Computed values

crystal & symmetry & method & energy of the self-trapped electron level below the conduction band edge [eV] & E$_{ST}$ (electron) [eV] & self-trapping energy E$_{ST}$ of an electron polaron on a metal or metalloid atom [eV] \\
\hline
orthorhombic GeO$_{16}$Si$_{7}$ & Immm & r²SCAN & 2.62 & 0.89 & 0.89 \\